formula, symmetry, case, theory, volume [Å³ per atom]
orthorhombic Rh2Ta, Cmmm, biaxially strained by +1.6% in the (001) plane, optB88-vdW, 15.5
monoclinic Sc7C5, C2/m, -, r2SCAN+rVV10, 14.1